We ran r²SCAN+rVV10 on Fm-3m Cu(111) on Im-3m W(111) and found that its interfacial work of separation is 3.67 J/m^2, its shortest film–substrate distance is 2.39 angstrom and its contact potential difference V_CPD is 0.585 eV.

When the PbTe(100)/tetragonal ZrO₂(001) interface is calculated with r²SCAN+rVV10, the interfacial work of separation is 0.379 J/m^2, the shortest film–substrate distance is 2.75 angstrom and the dipole-induced potential shift at the interface is -0.321 eV.

When P4/nmm LaOCl(001) on Pnma Sb2Se3(100), fit 2 is calculated with r²SCAN+rVV10, the interfacial work of separation is 0.176 J/m^2, the shortest film–substrate distance is 3.23 angstrom and the dipole-induced potential shift at the interface is 0.167 eV.

We ran r²SCAN+rVV10 on the Cu₂O(111)/BaHCl(001) interface and found that its interfacial work of separation is 0.734 J/m^2, its shortest film–substrate distance is 2.17 angstrom and its dipole-induced potential shift at the interface is 0.564 eV.